First-principles data

Rb2Se2 (P-62m), (11-20) surface, ending in Rb over 2 Rb and 6 Se, from the bulk band edges by r2SCAN+rVV10 → surface electron affinity (EA) 1.6 eV
CuLaMgP₂ (P3m1, no. 156), (112̄0) facet, 6.2 Å film by PBEsol → surface electron affinity (EA) 3.4 eV
NdNaSe₂ (R3̄m, no. 166), (101̄4) facet, NdNaSe2-terminated, with NdNaSe2 beneath, from the bulk band edges by HSE06 (remark: 4f levels left out) → surface electron affinity (EA) 3.0 eV
Rb₂GeB₄O₉ (P2₁, no. 4), (100) facet, O-terminated, with O beneath, from the bulk band edges by HSE06 → surface electron affinity (EA) 0.8 eV